Computed values

ordered In0.5Ga0.5Al2BP4 (Pm)
functional: GFN1-xTB (tight binding)
average volume per atom: 19.6 Å³/atom